DFT results

According to r2SCAN with spin–orbit coupling, LaAsS [Pnma] (remark: The undoped crystal's own electrons and holes change the coefficient by 10 μV/K or more up to 10¹⁸ per cm³ at 300 K, up to 10¹⁹ at 600 K and up to 10²⁰ at 900 K, and the second set's often at heavier doping and lower temperature too. Those values, of which some even have their sign reversed, hang on the gap, and on giving electrons and holes the same relaxation time. r2SCAN usually makes a gap too narrow. HSE06 gives these bands a gap of 0.10 eV) has a thermoelectric power of the undoped crystal at room temperature of -25 uV/K, a thermoelectric power of the undoped crystal at 600 K of -38 uV/K and a thermoelectric power of the undoped crystal at 900 K of -54 uV/K.

At the DFT (r2SCAN) level, Cu2AlSeS2 [Cc] shows a mean Cu Bader volume of 13.7 Å^3, a mean Al Bader volume of 5.6 Å^3, a mean Se Bader volume of 28.6 Å^3 and a mean S Bader volume of 26.4 Å^3.

According to DFT (r2SCAN), Sr2AgIn4Al3 [P-4m2] has a formation energy of -0.33 eV/atom.

At the r2SCAN with spin–orbit coupling level, hole carriers in Zr2Ni2InBi [I-42d] (remark: The undoped crystal's own electrons and holes change the coefficient by 10 μV/K or more up to 10¹⁹ per cm³ at 600 K and up to 10²⁰ at 900 K, and the second set's often at heavier doping and lower temperature too. Those values, of which some even have their sign reversed, hang on the gap, and on giving electrons and holes the same relaxation time. HSE06 gives these bands a gap of 0.50 eV) shows a Seebeck coefficient S at room temperature and doping concentration 1e+18 cm⁻³ of 644 uV/K, a Seebeck coefficient S at room temperature and doping concentration 1e+19 cm⁻³ of 446 uV/K, a Seebeck coefficient S at room temperature and doping concentration 1e+20 cm⁻³ of 250 uV/K and a Seebeck coefficient S at room temperature and doping concentration 1e+21 cm⁻³ of 83 uV/K.

At the SevenNet-0 (machine-learned potential) level, NbCoSi [P-62m] (remark: doubtful: it relaxed to a cell whose proportions differ from the given one's by over 8%) shows a bulk modulus K of 191 GPa.

According to DFT (r2SCAN), AgMgRhF6 [P-31c] (T = 300 K) has a lattice thermal conductivity κL of an individual 100 nm crystallite along the a axis of 2.3 W m-1 K-1, a b-axis lattice thermal conductivity of a single 100 nm grain of 2.3 W m-1 K-1 and a lattice contribution to the thermal conductivity along c within one grain of size 100 nm of 0.95 W m-1 K-1.

At the DFT (r2SCAN) level, Ni4PdPt4 [I4/mmm] shows a main component Vzz of the EFG tensor at Pd of 2.91 ×10²¹ V/m², an asymmetry parameter of the electric field gradient at Pd of 0.00, an abs(CQ) for Pd of 46.4 MHz and a frequency of the uppermost Pd NQR line of 13.9 MHz.

At the rVV10 level, InSb [P4/nmm] shows a lowest optical-branch frequency at the BZ center (negative for an imaginary mode) of 44.71 cm⁻¹.

At the r2SCAN+rVV10 level, MgPd(110) (Pm-3m) grown on SnSe(010) (Cmcm) shows a shortest nearest-neighbour distance across the interface of 2.68 Å and an interface dipole potential step ΔV of 0.20 eV.

According to r2SCAN+U, alpha-SrCr2O4 (T = 300 K) has a v_median of heat carriers along the axis of smallest κ of 2.8 km/s and a median relaxation time of heat-carrying phonons along the lowest-κ direction of 14 ps.

At the DD-RSH-CAM level, Li replacing In (LiIn) in bixbyite In2O3 (Wyckoff position 24d at (0.28, 0, 0.25)) shows an E(0/2-) - E_VBM of 2.57 eV and an E_CBM - E(0/2-) of 1.13 eV.

At the r2SCAN+rVV10 level, WSb2Se5 [P63/mmc] shows a formation energy of -0.19 eV/atom.

At the DFT (r2SCAN) level, a TaIr3/GaN(10-10) stack shows an areal energy density of the interface of 2.43 J/m^2.

At the DFT (r2SCAN) level, Zr3Fe4As4 [Pm] shows a Fe–As nearest-neighbor distance of 2.45 Å and a Zr–As nearest-neighbor distance of 2.65 Å.

At the DFT (r2SCAN) level, the Li2AgF6(110) surface [P42/mnm] shows a surface formation energy of 0.38 J/m^2.

According to HISS, Na3MnCl5 [I4/mcm] has a computed band-gap energy of 5.59 eV.